formula  space group  theory  weighted surface energy of the Wulff shape (slabs relaxed by MLIP only) [J/m²]  fraction of the equilibrium crystal shape covered by its dominant {hkl} family, from slabs relaxed only with a machine-learning potential [%]  Wulff shape flatness (slabs relaxed with an MLIP only)  Wulff shape elongation (slabs relaxed with an MLIP only)  sphericity of the equilibrium crystal shape (MLIP-only slab relaxation)
BaZrN₂  No. 129  PET-OMat, on slabs that it relaxed and DFT didn't  0.74  44  1.75  1  0.85